Calculated properties

Calculations on InNi2Ta (space group Fm-3m) with r²SCAN yield a cell volume of 229.7 Å³ and a number of atoms in the cell of 16.
Calculations on rock-salt SnTe (space group Fm-3m) with r2SCAN0 yield a cell volume of 256.2 Å³ and a number of atoms in the cell of 8.
Calculations on MgEu2Si2O7 (space group P-421m) with r²SCAN yield a cell volume of 329.5 Å³, a number of formula units Z of 2 and a volume per atom of 13.73 Å³.
With r2SCANh, we obtain for NaCl-type BaS a cell volume of 265.3 Å³ and a number of atoms in the cell of 8.
With DFT-LDA, we obtain for Al3AgZr4 (space group I4/mmm) a cell volume of 293.8 Å³ and a number of formula units Z of 2.
With r²SCAN, we obtain for SnAu2RaS4 (space group Pban) a cell volume (Z = 2) of 456.8 Å³ and a volume per atom of 28.55 Å³.
With r2SCAN0, we obtain for MgRbSbCl6 (space group P312) a cell volume of 283.8 Å³, a number of atoms in the cell of 9 and a volume per atom of 31.54 Å³.
With GGA-PBEsol, we obtain for GaZn2Nb (space group P4/mmm) a cell volume of 58.84 Å³ and a number of formula units Z of 1.
With r2SCAN+rVV10, we obtain for TbRbO2 (space group R-3m) a cell volume (hexagonal axes) of 205.1 Å³ and a number of atoms in the cell of 12.
Calculations on Ga3InAsSb3 (space group Cm) with OFR2 yield a cell volume of 363.6 Å³ and a number of formula units Z of 2.
Calculations on Ga2Nb3 (space group P4/mbm) with PET-MAD-S 1.6 (machine-learned potential) yield a cell volume (10 atoms) of 167.5 Å³ and a volume per atom of 16.75 Å³.
Calculations on CsAgBr2 (space group P4/nmm) with HSE yield a cell volume (8 atoms) of 296.9 Å³.